{"compound": "Ca6ZnAl", "space_group": "C2/m", "system": "neutral Zn vacancy, 32-atom cell, from the pure elements", "method": "PET-OMAD-S (machine-learned potential)", "defect formation energy [eV]": 0.72}
{"compound": "Ba₂MgZn₃Ga₄ intermetallic", "space_group": "P4̄m2, tetragonal", "system": "neutral V_Ga (site 1 of 3), pure-element reservoirs, 30-atom supercell", "method": "r2SCAN+SOC", "remark": "doubtful: it includes the strain energy of another functional's geometry", "defect formation energy [eV]": 0.94}
{"compound": "Mg₄Rh₂AuCu intermetallic", "space_group": "R3̄m, rhombohedral", "system": "neutral V_Au, pure-element reservoirs, 32-atom supercell", "method": "r2SCAN meta-GGA", "defect formation energy [eV]": 1.51}
{"compound": "zinc titanium fluoride ZnTiF₆", "space_group": "P3̄1c, trigonal", "system": "neutral V_Ti, pure-element reservoirs, 48-atom supercell", "method": "DFT (PBEsol)", "defect formation energy [eV]": 20.40}
{"compound": "titanium oxide Ti₆O", "space_group": "P3̄1c, trigonal", "system": "neutral V_O, oxygen-rich environment", "method": "r2SCAN meta-GGA", "defect formation energy [eV]": 6.47}
{"compound": "Ca₇Ge₂S₆", "space_group": "R3̄m, rhombohedral", "system": "neutral V_S, sulfur-rich environment", "method": "r2SCAN+rVV10", "defect formation energy [eV]": 5.39}
{"compound": "YScIrNi", "space_group": "F-43m", "system": "neutral Ir-on-Y antisite, 32-atom cell, from the pure elements", "method": "DFT (PBEsol)", "defect formation energy [eV]": 1.83}